| crystal | symmetry | functional | real permittivity ε′ at 633 nm | imaginary permittivity ε″ at 633 nm |
|---|---|---|---|---|
| Zr3PdPt2ZnIn2 | Amm2 | r²SCAN | 4.1 | 29 |
| Ti2TaZn | P4/mmm | r²SCAN | 1.7 | 21 |
| Sr3Ti2NbO9 | P-3m1 | r²SCAN+U | 2.6 | 0.13 |
| Sn5TeSe4 | C2/m | r²SCAN+rVV10 | 9.6 | 47 |